First-principles data

double perovskite BYNO; MACE-MPA-0 (machine-learned potential); ΔE_f: -3.19 eV/atom
CsCoH8 in I-4m2; r2SCAN meta-GGA; ΔE_f: -0.05 eV/atom
orthorhombic NaNd(CO3)2 in Pmc21, no. 26; DFT (PBE); ΔE_f: -2.11 eV/atom
Sr2NiIrO6 in P21/c; r2SCAN+U; ΔE_f: -2.01 eV/atom
cubic Y4SbP3 in Pm-3m, no. 221; PET-OMAD-S (machine-learned potential); ΔE_f: -1.48 eV/atom
TlCr3O8 in C2/m; r2SCAN meta-GGA; ΔE_f: -1.88 eV/atom
tetragonal RaGaBO4 in I-4, no. 82; r2SCAN meta-GGA; ΔE_f: -2.45 eV/atom
tetragonal KHf2N3 in I4/mmm, no. 139; HSE06 hybrid DFT; ΔE_f: -1.44 eV/atom
IrSn2 in Fm-3m; DFT (PBE); ΔE_f: -0.12 eV/atom
cubic Na2CuSb in F-43m, no. 216; HSE06 hybrid DFT; ΔE_f: -0.26 eV/atom
1H-CaAlSi; r2SCAN+rVV10; ΔE_f: -0.45 eV/atom
trigonal SrAlSn in P3m1, no. 156; r2SCAN meta-GGA; ΔE_f: -0.50 eV/atom
tetragonal Sc2InN3 in I4/mmm, no. 139; TPSS (remark: doubtful: it includes the strain energy of another functional's geometry); ΔE_f: -1.23 eV/atom
monoclinic Lu5YNiCu3 in Cm, no. 8; r2SCAN meta-GGA; ΔE_f: -0.24 eV/atom
NaCd3Sn in I4/mmm; r2SCAN meta-GGA; ΔE_f: -0.09 eV/atom
trigonal Ga2HfSe4 in P-3m1, no. 164; r2SCAN meta-GGA; ΔE_f: -1.06 eV/atom
tetragonal BaPbBr2F2 in P4mm, no. 99; r2SCAN+rVV10; ΔE_f: -2.67 eV/atom
rhombohedral LaLuN2 in R-3m, no. 166; HSE06 hybrid DFT; ΔE_f: -1.53 eV/atom
inverse perovskite LiSrH3 in Pm-3m; r2SCAN+rVV10; ΔE_f: -0.63 eV/atom
trigonal InAl2As3 in P3m1, no. 156; r2SCAN meta-GGA (remark: doubtful: it includes the strain energy of another functional's geometry); ΔE_f: -0.52 eV/atom
tetragonal Y2Pd2In in P4/mbm, no. 127; DFT (PBE); ΔE_f: -0.87 eV/atom
monoclinic In3Al2GaP3As3 in Cm, no. 8; SCAN (remark: doubtful: it includes the strain energy of another functional's geometry); ΔE_f: -0.42 eV/atom
monoclinic ScNb4GaSi3 in Pc, no. 7; r2SCAN meta-GGA; ΔE_f: -0.73 eV/atom
trigonal AuAg2Sn in P3m1, no. 156; SevenNet-0 (machine-learned potential); ΔE_f: 0.04 eV/atom